Formula & Space group & System & Method & Volume in the local-density approximation [Å^3/atom] & LDA formation energy [eV atom⁻¹] \\
\hline
YCoGa2 & Cmcm & compare: mixture & DFT-LDA & 16.14 & -0.614 \\
Y2RuZn3 & R-3m & compare: mixture & DFT-LDA & 17.04 & -0.409 \\